{"compound": "calcium bismuth oxide CaBiO3", "space_group": "C2/c", "method": "r²SCAN", "Pugh's ratio B/G": 2.46, "longitudinal wave velocity [km/s]": 5.24, "transverse wave speed cT [km/s]": 2.69, "mean acoustic wave velocity [km/s]": 3.02, "TD [K]": 368, "lower limit of lattice thermal conductivity [W/mK]": 0.99}
{"compound": "O7Si2SrTi", "space_group": "C2", "method": "r²SCAN", "heat of formation [eV per atom]": -3.17}
{"compound": "barium calcium palladium antimonide Ba2CaPd3Sb4", "space_group": "P-4m2", "method": "r²SCAN+rVV10", "remark": "metallic, and in good metals electrons carry most of the heat", "Pugh's ratio B/G": 2.86, "longitudinal wave velocity [km/s]": 3.72, "transverse wave speed cT [km/s]": 1.81, "mean acoustic wave velocity [km/s]": 2.04, "TD [K]": 204, "lower limit of lattice thermal conductivity [W/mK]": 0.46}
{"compound": "cadmium arsenide CdAs2", "space_group": "I4122", "system": "(110) biaxial strain, ε = +1%", "method": "LDA", "V/N [Å³ per atom]": 24.0}
{"compound": "ZnCr2F12", "space_group": "P-1", "method": "r²SCAN+U+rVV10", "zinc 3d occupation number per atom": 9.9, "mean energy of the filled zinc 3d states measured from the valence band edge [eV]": -3.23, "chromium 3d occupation number per atom": 3.6, "mean energy of the filled chromium 3d states measured from the valence band edge [eV]": -4.51, "fluorine 2p occupation number per atom": 5.4, "mean energy of the filled fluorine 2p states measured from the valence band edge [eV]": -3.14}
{"compound": "Rb3AcO3", "space_group": "Imma", "method": "r²SCAN+rVV10", "V/N [Å³ per atom]": 24.7}
{"compound": "Fm-3m Cu(111) deposited on I4/mmm K2UO4(001)", "method": "r²SCAN+rVV10", "remark": "this method failed a lab check: work of separation", "work of separation per unit area [J m-2]": 0.409}
{"compound": "SrSAt", "space_group": "C2/m", "method": "r²SCAN+rVV10", "strontium electric field gradient (Vzz) [×10²¹ V/m²]": 2.60, "η of the EFG at Sr": 0.33, "absolute value of eQV_zz/h at the strontium nucleus [MHz]": 19.2, "highest zero-field quadrupole resonance frequency of the Sr nuclei [MHz]": 3.17, "sulfur electric field gradient (Vzz) [×10²¹ V/m²]": 26.6, "η of the EFG at S": 0.06}
{"compound": "BaMgNiF7", "space_group": "P21/c", "method": "r²SCAN+U", "magnetic moment per atom [μB/atom]": 0.10}
{"compound": "Mg3Rh2Pt intermetallic", "space_group": "P-3m1", "method": "r²SCAN", "CIE L*": 83, "CIE a*": -1, "b* value": 6, "chroma in the CIE L*a*b* colour space": 6}
{"compound": "VMo5 intermetallic", "space_group": "Cmmm", "method": "PET-OMat-S (machine-learned potential)", "lowest zone-center optical phonon frequency (negative if imaginary) [cm^-1]": 165.8}
{"compound": "barium platinum antimonide Ba4PtSb2", "space_group": "I-42d", "system": "(112) slab", "method": "r²SCAN+rVV10", "E_surf [J m-2]": 0.59}
{"compound": "niobium manganese germanide NbMnGe", "space_group": "Pnma", "method": "r²SCAN", "magnetic moment per atom [μB/atom]": 0.78}
{"compound": "Ag2HgO4Si", "space_group": "Fmm2", "method": "r²SCAN", "remark": "has imaginary modes", "most negative phonon frequency [cm^-1]": -33}
{"compound": "magnesium ruthenium oxide MgRu2O6", "space_group": "P-31m", "method": "r²SCAN", "Mg-projected mean phonon frequency [cm^-1]": 260, "Ru-projected mean phonon frequency [cm^-1]": 222, "O-projected mean phonon frequency [cm^-1]": 449}
{"compound": "PtCu3Ag2 intermetallic", "space_group": "P-3m1", "method": "PBEsol", "remark": "without LO-TO splitting", "maximum zone-center phonon frequency (no LO-TO splitting) [cm^-1]": 231}